First-principles data

Ag4ZnGa (space group Pnma) by r²SCAN → unit cell volume (24 atoms) 394.1 Å³
Hg2SSe (space group P-4m2) by CHGNet 0.3.0 (machine-learned potential) → unit cell volume (4 atoms) 114.6 Å³, volume per atom 28.66 Å³
In7PAs6 (space group R3m) by GGA-PBE → unit cell volume (hexagonal axes, Z = 3) 1224 Å³, volume per atom 29.13 Å³
Li2RaSnSe4 (space group I-42m) by GGA-PBEsol → unit cell volume (16 atoms) 436.4 Å³
FePb2 (space group Fmmm) by PET-OMat-S (machine-learned potential) → unit cell volume (24 atoms) 543.8 Å³
cubic ZrC by vdW-DF-cx → unit cell volume 102.6 Å³, number of atoms in the cell 8
CrMnAl2 (space group P4/mmm) by LDA → unit cell volume (Z = 1) 49.87 Å³
KScRu2O6 (space group I-42m) by GGA-PBEsol → unit cell volume (20 atoms) 223.6 Å³, volume per atom 11.18 Å³
Sr2TiSnO6 (space group P4/mmm) by rigid-ion Morse (force field) → unit cell volume 127.8 Å³, number of atoms in the cell 10
C15 Au2Bi by r2SCAN+D3(BJ) → unit cell volume 508.0 Å³, number of atoms in the cell 24
BaNb2Te4 (space group Pmm2) by r2SCAN+rVV10 → unit cell volume (7 atoms) 215.7 Å³
RbOH (space group P2_1/m) by LDA → unit cell volume 89.79 Å³, number of atoms in the cell 6, volume per atom 14.96 Å³